First-principles data

r²SCAN run on Al2Se4Zn [Fd-3m, no. 227] finished: mean electron effective mass = 0.41 m_e
r²SCAN run on Mo5Nb5Si6 [Cm, no. 8] finished: nearest neighbours (Si–Si) = 2.49 Å, nearest neighbours (Nb–Nb) = 2.50 Å, nearest neighbours (Mo–Si) = 2.54 Å, nearest neighbours (Nb–Si) = 2.57 Å
r²SCAN run on CoPtAl2 [Fm-3m] finished: nearest neighbours (Co–Al) = 2.58 Å, nearest neighbours (Pt–Al) = 2.58 Å
r²SCAN+rVV10 shifted to the HSE06 gap run on NpRb2S6Tl3 [C2/m, no. 12] finished: theoretical onset above band gap = 0.41 eV, onset of direct absorption at 10 per μm = 2.27 eV, direct absorption at 589 nm = 0.50 per μm, efficiency of an ideal solar cell 0.5 μm thick by direct absorption = 17.4 %